Computed values

| Formula | Symmetry | Method | Zero-point renormalization of the band gap at fixed lattice parameters (r2SCAN phonons) [meV] | Phonon-induced bandgap shift ΔEg at T = 300 K (r2SCAN phonons, no thermal expansion) [meV] |
|---|---|---|---|---|
| K2Se3 | Cmc21 | r2SCAN's harmonic phonons | -112 | -259 |